{"formula": "Ga2SnTe", "sg": "I-42d", "xc": "r2SCAN", "ρ [g/cm3]": 5.345, "average nearest-neighbor distance [Å]": 2.658, "lattice parameter along the a axis [Å]": 6.194, "unit cell dimension c [Å]": 12.49, "average nearest-neighbor distance at the 4-coordinate Ga site [Å]": 2.691}
{"formula": "a-SiO2-La2O3-Al2O3 (19.3 mol% La2O3 and 18.6 mol% Al2O3, balance SiO2)", "xc": "r2SCAN+rVV10", "remark": "a learned potential made the glass", "mass density [g/cm3]": 3.871, "elastic modulus [GPa]": 84.841, "mean cation coordination number": 5.018, "average bond length [Å]": 2.041, "formation energy per atom [eV atom⁻¹]": -3.288}
{"formula": "Sb3Te7", "sg": "I4/mmm", "xc": "r2SCAN+rVV10", "ρ [g/cm3]": 6.24, "E_hull (compound itself excluded from the hull) [meV atom⁻¹]": 187, "cohesive energy per atom [eV atom⁻¹]": 2.50, "DOS at E_F [per eV per atom]": 0.52}
{"formula": "LiNiPO4", "sg": "Pnma", "xc": "r2SCAN+U", "ρ [g/cm3]": 3.88, "E_hull (compound itself excluded from the hull) [meV atom⁻¹]": -14}